First-principles data

Formula & Symmetry & Theory & Drude plasma energy (mean over directions) [eV] & Drude plasma energy (in the basal plane) [eV] & Drude plasma energy (along c) [eV] & Resistivity times mean free path, ρλ (mean over directions) [10⁻¹⁶ Ω m²] & Resistivity times mean free path, ρλ (in the basal plane) [10⁻¹⁶ Ω m²] & Resistivity times mean free path, ρλ (along c) [10⁻¹⁶ Ω m²] \\
\hline
BaNa2Y & P4/mmm & GGA-PBEsol & 2.946 & 3.271 & 2.153 & 18.13 & 14.78 & 33.17 \\